Computed values

HISS gives PuSi₃ (space group #221) (remark: not the ground state) a volume of the conventional unit cell (Z = 1) of 66.75 Å³.

r2SCAN predicts that AlSi₆As (space group #156) has a volume of the conventional unit cell (Z = 3) of 499.4 Å³ and a volume per atom of 20.81 Å³.

r2SCAN predicts that rock-salt MgS has a volume of the conventional unit cell of 140.2 Å³ and a number of formula units Z of 4.

r2SCAN+D3(BJ)-ATM predicts that La3Y2Ta2O12 (space group Cm) has a volume of the conventional unit cell of 554.1 Å³ and a number of formula units Z of 2.

PET-OMAD-S (machine-learned potential) gives SrWSe₄ (space group #88) a volume of the conventional unit cell of 685.5 Å³, a number of formula units Z of 4 and a volume per atom of 28.56 Å³.

PBEsol predicts that ScHf₂NbO₈ (space group #82) has a volume of the conventional unit cell (Z = 2) of 260.1 Å³.

vdW-DF3-opt2 predicts that bismuthinite (Bi₂S₃) (space group #62) has a volume of the conventional unit cell (Z = 4) of 497.0 Å³.

HISS+SOC predicts that YTi₂InC (space group #123) has a volume of the conventional unit cell (Z = 1) of 87.36 Å³ and a volume per atom of 17.47 Å³.

PET-MAD-S 1.6 (machine-learned potential) gives marcasite FeTe₂ a volume of the conventional unit cell (Z = 2) of 127.1 Å³ and a volume per atom of 21.18 Å³.

PET-OMat-S (machine-learned potential) predicts that Ni₅Al₃ (space group #65) has a volume of the conventional unit cell of 185.8 Å³ and a number of atoms in the cell of 16.

r2SCAN+rVV10 gives NiPdIn₄ (space group #123) a volume of the conventional unit cell of 122.2 Å³, a number of atoms in the cell of 6 and a volume per atom of 20.37 Å³.

PBEsol gives TaV₃B₄ (space group #8) a volume of the conventional unit cell (16 atoms) of 152.0 Å³.

OFR2 predicts that Ti₂W₅ (space group #166) has a volume of the conventional unit cell (hexagonal axes) of 329.6 Å³ and a number of formula units Z of 3.

LDA predicts that 1T-PtS2 (space group P-3m1) (remark: doubtful: it relaxed to a cell whose proportions differ from the given one's by over 8%) has a volume of the conventional unit cell (Z = 1) of 49.22 Å³ and a volume per atom of 16.41 Å³.

MACE-MPA-0 (machine-learned potential) predicts that tetragonal PdO (space group P42/mmc) has a volume of the conventional unit cell of 51.91 Å³ and a number of formula units Z of 2.

r2SCAN predicts that Ca₃LaHfTa₃O₁₄ (space group #166) has a volume of the conventional unit cell (hexagonal axes) of 875.2 Å³ and a number of formula units Z of 3.

r2SCAN gives Fe₄ZnC (space group #15) a volume of the conventional unit cell (24 atoms) of 263.5 Å³.

PBEsol predicts that Ir3Zn4 (space group R-3m) has a volume of the conventional unit cell (hexagonal axes, Z = 3) of 307.2 Å³ and a volume per atom of 14.63 Å³.

r2SCAN+rVV10 gives GaTeI (space group #14) a volume of the conventional unit cell (12 atoms) of 420.7 Å³.

MACE-MPA-0 (machine-learned potential) gives Fe₂Ni₃ (space group #12) a volume of the conventional unit cell (10 atoms) of 113.9 Å³.

r2SCAN gives MgScAlSiN₄ (space group #7) a volume of the conventional unit cell (Z = 2) of 182.1 Å³ and a volume per atom of 11.38 Å³.

PET-OMat-S (machine-learned potential) predicts that BeCd₂PbSe₄ (space group #25) has a volume of the conventional unit cell of 223.7 Å³ and a number of atoms in the cell of 8.

r2SCAN gives MgYPd₅As₂ (space group #123) a volume of the conventional unit cell (9 atoms) of 152.6 Å³.

r2SCAN+U gives Sr7Cu16FeO24 (space group Cm) a volume of the conventional unit cell (Z = 2) of 1254 Å³.

r2SCAN gives MnFeCo₄Ge₂ (space group #123) a volume of the conventional unit cell of 92.16 Å³, a number of atoms in the cell of 8 and a volume per atom of 11.52 Å³.

r2SCAN+U+rVV10 gives Mn(SeO₃)₂ (space group #14) a volume of the conventional unit cell of 243.5 Å³ and a number of formula units Z of 2.

PBE predicts that PdPb2 (space group Fm-3m) has a volume of the conventional unit cell of 317.6 Å³, a number of atoms in the cell of 12 and a volume per atom of 26.47 Å³.

PBEsol gives Zr₂TiCu₃ (space group #194) a volume of the conventional unit cell (12 atoms) of 185.6 Å³.

PET-OMat-S (machine-learned potential) gives Pb₂SnTiO₆ (space group #25) a volume of the conventional unit cell (10 atoms) of 148.4 Å³.

MACE-MPA-0 (machine-learned potential) gives ZrPtSi (space group Pnma) a volume of the conventional unit cell of 199.1 Å³ and a number of formula units Z of 4.

HSE06 gives ilmenite NaSbO3 (space group R-3) a volume of the conventional unit cell (hexagonal axes) of 391.8 Å³, a number of atoms in the cell of 30 and a volume per atom of 13.06 Å³.

r2SCAN predicts that Fe₂Pd₃CuAl₆ (space group #164) has a volume of the conventional unit cell (Z = 1) of 160.7 Å³.